DFT results

Cs₂SrCdBiAs (P4/nmm) / r²SCAN+rVV10 / theoretical density 5.29 g/cm3 / E_compound − E_competing phases 67 meV atom⁻¹ / cohesive energy (E_coh) 2.45 eV/atom / Fermi-level density of states 0.09 per eV per atom
cesium sodium thallium oxide (Cs₂Na₃TlO₄) (P2₁/c) / r2SCAN / single-crystal elastic constant C46 3.6 GPa
indium gallium selenide (InGaSe) (Cmcm) / r²SCAN+rVV10 / formation enthalpy -0.3 eV/atom
cesium lithium manganese chloride (Cs₂LiMnCl₆) (C2/m) / r²SCAN+U+rVV10 shifted to the HSE06 gap / calculated onset–gap separation (E_onset − E_gap) 0.13 eV / direct absorption onset at α = 10 μm⁻¹ 2.69 eV / direct absorption coefficient at 589 nm 1.8 per μm / η_max of an ideal 0.5 μm thick solar cell (direct transitions only) 18.3 %
lead gadolinium oxide (PbGd₂O₂) (I4/mmm) / HSE06 / calculated band-gap energy 0.0 eV
Bi₄GeS₇ (P-3m1) / r²SCAN+rVV10 / electron effective mass 0.27 m_0
intermetallic PdNi₂Ga (P4/mmm), under biaxial strain of +0.8% in the (110) plane / PBEsol+DMFT / calculated band-gap energy 0.0 eV
chalcopyrite CdGeAs2 (I-42d), Li on Cd's site / HSE06 / (-/0) acceptor level above the valence band 0.01 eV / (-/0) acceptor level below the conduction band 0.51 eV
barium molybdenum oxide (Ba₄Mo₃O₁₀) (I4/mmm) / r²SCAN+U / formation enthalpy -2.7 eV/atom
EuMgSi₂O₆ (C2/c) / r2SCAN / effective mass of electrons at an angle of 12° to [10−1] 0.40 m_0 / effective mass of electrons in the plane perpendicular to that direction 0.45 m_0
germanium (P-3m1) / AM05 (remark: doubtful: the k-points may have missed a band edge, or a crossing of bands) / calculated E_gap (HOMO-LUMO) 0.039 eV
CdTl₄P₄S (R3m), 1.5 GPa / r2SCAN / min. optical phonon freq. at Γ (imag. as negative) 24.70 cm-1